Within LDA, FeAlGe [P4/nmm] is found to have a density of states within about 0.4 eV of the Fermi level of 0.629 states/eV per atom.
An indium-for-germanium substitution in TiMoSiGe [Pmm2, orthorhombic] (substituted fraction x = 1/8) was studied in HISS, where its density of states within about 0.4 eV of the Fermi level equals 0.412 states/eV per atom.
Within TM, a neutral molybdenum vacancy in Nb2MoCN2 [P3m1, trigonal] (cell size N_atoms = 24) is found to have a density of states within about 0.4 eV of the Fermi level of 0.388 states/eV per atom.
A rubidium-for-potassium substitution in K2CoS2 [Ibam, orthorhombic] (substituted fraction x = 1/12) was studied in PBEsol (remark: not the ground state), where its density of states within about 0.4 eV of the Fermi level equals 0.590 states/eV per atom, its spin polarisation near the Fermi level equals -70.41 %, its net spin moment of the cell equals 18 μB and its largest spin moment on one atom equals 2.169 μB.